ScTaSi2O8 [I-4m2] | r2SCAN shifted to the HSE06 gap | static refractive index n(0): 1.93 | ε_inf: 3.73 | refractive index at 589 nm: 1.96 | birefringence Δn at long wavelengths: 0.061 | optical birefringence at 589 nm: 0.062 | Abbe no.: 44